According to DFT (r2SCAN), tetragonal RhRuZrMg (P4mm) has an a-axis lattice constant of 3.214 angstrom and a unit-cell edge length c of 6.266 angstrom. At the r2SCAN+D3(BJ) level, monoclinic Mo$_3$Se$_5$Te (Cm) shows a theoretical bandgap of 0.94 eV. According to DFT (r2SCAN), tetragonal MgCaSr (P4/nmm) has an E$_f$ of 0.01 eV/atom. At the r2SCAN+D3(BJ) level, Ge substituting for Sb in BiSbAs2 (R3m) (1 in 7) shows an a-axis lattice constant of 3.982 angstrom, a unit-cell edge length c of 24.02 angstrom, an average distance from the dopant site to its 3 nearest neighbors of 2.576 angstrom and a relative change in volume per atom of -2.097 %. At the r2SCAN+U level, trigonal K$_2$VP$_2$O$_8$ (P-3) (remark: the magnetic order is undecided) shows a largest atomic magnetic moment of 0.83 μ_B, a spontaneous magnetization of 0.06 T and an energy by which FM order is favored over the best competing order of 0.0 meV per magnetic atom. According to r2SCAN with HSE06 band edges, the point defect $\mathrm{B_{N}}$ in β-Si$_3$N$_4$ (site 2c at 1/3 2/3 0.25) has a (2−/−) level relative to the valence band maximum of 4.93 eV and a (2−/−) level's depth below the conduction band minimum of 0.84 eV. At the DFT (r2SCAN) level, orthorhombic Mn$_4$LaSi$_2$ (Cmmm) shows a bulk elastic modulus of 81 GPa. At the hybrid DFT (HSE06) level, hexagonal CaFrI$_3$ (P6$_3$/mmc) shows a theoretical bandgap of 4.35 eV. At the r2SCAN shifted to the HSE06 gap with spin–orbit coupling level, KLi2AgI4 (I-42m) shows a RI at 589 nm (polarization ⊥ c) of 2.01 and a refractive index for 589 nm light polarised parallel to the c-axis of 1.94. According to DFT-PBEsol, triclinic SnHf$_3$Zn$_4$O$_{12}$ (P-1) has a cell volume per atom of 11.2 Å3/atom. At the MACE-MPA-0 (machine-learned potential) level, monoclinic Ru$_2$BiScO$_6$ (C2/m) (remark: without LO-TO splitting) shows a highest phonon wavenumber at q = 0 (without LO–TO splitting) of 837 1/cm. According to r2SCAN+rVV10, tetragonal Hf$_3$Te$_2$ (I4/mmm) has a R at λ = 450 nm of 39 %, a R at λ = 550 nm of 37 %, a R at λ = 633 nm of 36 % and a R at λ = 650 nm of 37 %. According to DFT (r2SCAN), CaMg2Zn (Cmcm) has an electric field gradient (EFG) V$_{zz}$ at calcium nuclei of 1.54 ×10²¹ V/m², a Ca-site field-gradient asymmetry parameter of 0.46, a Ca NQCC (absolute value) of 1.52 MHz, a Ca NQR frequency ν$_{NQR}$ (highest line) of 0.318 MHz, an electric field gradient (EFG) V$_{zz}$ at magnesium nuclei of -0.76 ×10²¹ V/m² and a Mg-site field-gradient asymmetry parameter of 0.25. According to DFT (r2SCAN), CoRu (Pmma) has a mean Bader effective charge Q$_B$ of Co of 0.15 e and a mean Bader effective charge Q$_B$ of Ru of -0.15 e. According to DFT (r2SCAN), the point defect $\mathrm{Pb_{As}}$ in tetragonal ScBaAs (P4/nmm) (1 in 8) has a density of states N(E) averaged over approximately E$_F$ ± 0.4 eV of 0.932 states/eV per atom. At the isotropic Eliashberg theory in r2SCAN level, tetragonal NbZrCN (P4/mmm) (spin-orbit: if heavy) shows a superconducting transition temperature from isotropic Eliashberg theory of 12.7 K.